| crystal | symmetry | functional | formation enthalpy [eV atom⁻¹] |
|---|---|---|---|
| MgYCu3Ag | R3m | r2SCAN-L | -0.18 |
| Sr2Ir3CuSb4 | P-4m2 | DFT-r2SCAN | -0.56 |
| Cu2MgSiTe2S2 | C2 | DFT-r2SCAN | -0.55 |
| Ba5In4Te4S7 | Imm2 | HSE06, corrected for spin-orbit coupling | -1.49 |